First-principles data

Formula; Symmetry; Theory; Electronic permittivity, as AMSET was given it
monoclinic RbBiO2; C2/c, No. 15; perturbation theory (r2SCAN); 3.8